Simulation summary

According to r2SCAN+SOC, holes in the valence band of Li<sub>2</sub>UO<sub>4</sub> (lithium uranate) (space group Pnma, orthorhombic) has a maximum PF/τ at room temperature of 11 ×10¹⁰ W/(m K² s), a maximum PF/τ at 600 K of 17 ×10¹⁰ W/(m K² s) and a maximum PF/τ at 900 K of 17 ×10¹⁰ W/(m K² s).
At the HSE level, holes in the valence band of KTmS<sub>2</sub> (space group R-3m, rhombohedral) shows a thermoelectric power (TEP) at room temperature with doping of 1e+18 per cubic centimetre of 563 μV K⁻¹, a thermoelectric power (TEP) at room temperature with doping of 1e+19 per cubic centimetre of 366 μV K⁻¹, a thermoelectric power (TEP) at room temperature with doping of 1e+20 per cubic centimetre of 182 μV K⁻¹ and a thermoelectric power (TEP) at room temperature with doping of 1e+21 per cubic centimetre of 43 μV K⁻¹.
According to r2SCAN+U+rVV10, RbAg<sub>2</sub>MnBr<sub>6</sub> (space group P1, triclinic) has a Mn–Br nearest-neighbor distance of 2.56 Å, an Ag–Br nearest-neighbor distance of 2.61 Å and a Rb–Br nearest-neighbor distance of 3.34 Å.
According to r2SCAN+rVV10, CsErZnSe<sub>3</sub> (space group Cmcm, orthorhombic) (T = 600 K) has a median heat-carrier speed in the most thermally conductive direction of 1.3 km s⁻¹ and a median lifetime of heat-carrying phonons along the direction of highest thermal conductivity of 4.5 ps.
According to r²SCAN, Ti<sub>6</sub>CBi (space group R-3m, rhombohedral) has a ΔH<sub>f</sub> of -0.32 eV/atom.
According to r2SCAN+SOC, Zr<sub>3</sub>Ru<sub>4</sub>Sn (space group R-3m, rhombohedral) has a spin splitting of the valence band of 0.00 meV, a VB spin-splitting coefficient α of 0.00 eV Å, a conduction-band spin splitting Δ<sub>c</sub> of 0.00 meV and a coefficient α of the linear-in-k spin splitting in the conduction band of 0.00 eV Å.
According to r²SCAN, TiMnCo<sub>2</sub>Ir<sub>2</sub>Al<sub>2</sub> (space group P-4m2, tetragonal) has a 11 component of the elastic stiffness tensor in Voigt notation of 369 GPa, a 12 component of the elastic stiffness tensor in Voigt notation of 88.4 GPa, a 13 component of the elastic stiffness tensor in Voigt notation of 162 GPa, a 33 component of the elastic stiffness tensor in Voigt notation of 297 GPa, a 44 component of the elastic stiffness tensor in Voigt notation of 146 GPa and a 66 component of the elastic stiffness tensor in Voigt notation of 70.4 GPa.
According to r2SCAN+SOC, holes in Al(OH)2Br·2H2O (space group C2/c) (remark: The holes are so heavy that they may hop rather than move in bands, which the calculation assumes) has a thermoelectric power (TEP) at 600 K with doping of 1e+18 per cubic centimetre of 828 μV K⁻¹, a thermoelectric power (TEP) at 600 K with doping of 1e+19 per cubic centimetre of 630 μV K⁻¹, a thermoelectric power (TEP) at 600 K with doping of 1e+20 per cubic centimetre of 432 μV K⁻¹ and a thermoelectric power (TEP) at 600 K with doping of 1e+21 per cubic centimetre of 235 μV K⁻¹.